* CsTiBr3 (Pm-3m, no. 221): r2SCAN+rVV10 cell volume (Z = 1) 154.6 Å³
* Cs2HgF4 (I4/mmm, no. 139): r2SCAN+rVV10 cell volume (Z = 2) 304.6 Å³, volume per atom 21.76 Å³
* Ge4SnO5 (I4, no. 79): MACE-MPA-0 (machine-learned potential) cell volume (20 atoms) 303.8 Å³
* HAlO2 (Pnnm): PET-MAD-S 1.6 (machine-learned potential) cell volume (Z = 2) 55.17 Å³
* K2Mg2Si2O7 (P-31m, no. 162): B1WC cell volume 145.4 Å³, number of formula units Z 1
* InAlAs2 (P3m1): GGA-PBEsol cell volume 101.8 Å³, number of formula units Z 1
* Fe3Ir4Ga (P4/mmm, no. 123): HSE06 hybrid DFT cell volume (8 atoms) 109.8 Å³, volume per atom 13.72 Å³
* Ba2Au2HfS5 (C2/m, no. 12): GGA-PBEsol cell volume 463.5 Å³, number of formula units Z 2, volume per atom 23.18 Å³
* BeTe (F-43m): GGA-PBEsol cell volume 176.8 Å³, number of atoms in the cell 8
* AlGaSb2 (P3m1): PET-OMat-S (machine-learned potential) cell volume 120.6 Å³, number of formula units Z 1, volume per atom 30.15 Å³
* V7Ni2Sb8 (Cm, no. 8): r2SCAN meta-GGA cell volume 676.3 Å³, number of formula units Z 2, volume per atom 19.89 Å³
* PtAl2 (platinum dialuminide) (I4/mcm, no. 140): MEAM (force field) (remark: doubtful: it relaxed to a cell whose proportions differ from the given one's by over 8%) cell volume 195.2 Å³, number of formula units Z 4
* CrNbO2 (P-6m2, no. 187): r2SCAN meta-GGA cell volume 48.64 Å³, number of atoms in the cell 4
* marcasite-type RuSb2 (Pnnm): GGA-PBE cell volume (Z = 2) 131.3 Å³
* Ge2BiGaSe5 (Cm): GGA-PBEsol cell volume 468.2 Å³, number of atoms in the cell 18, volume per atom 26.01 Å³
* KAsS3 (Immm): r2SCAN meta-GGA cell volume 559.9 Å³, number of atoms in the cell 20
* CsLiCdTe2 (P4_2/mmc, no. 131): r2SCAN meta-GGA cell volume 345.7 Å³, number of formula units Z 2, volume per atom 34.57 Å³
* YPSe2S2 (P-1, no. 2): r2SCAN+rVV10 cell volume (12 atoms) 298.8 Å³, volume per atom 24.90 Å³
* CaU2N4 (R-3m, no. 166): r2SCAN meta-GGA cell volume (hexagonal axes) 296.7 Å³, number of formula units Z 3
* Sr7CaAs4 (R3m, no. 160): r2SCAN+SOC cell volume (hexagonal axes, 36 atoms) 1588 Å³
* In3AsSeS (C2, no. 5): r2SCAN meta-GGA cell volume 279.9 Å³, number of atoms in the cell 12
* Pd3In (Pm-3m, no. 221): r2SCAN meta-GGA cell volume (4 atoms) 64.04 Å³, volume per atom 16.01 Å³
* CaZnCu4 (P-6m2): GGA-PBEsol cell volume (6 atoms) 89.84 Å³
* cubic BAs (F-43m): GGA-PBE cell volume 111.2 Å³, number of atoms in the cell 8, volume per atom 13.90 Å³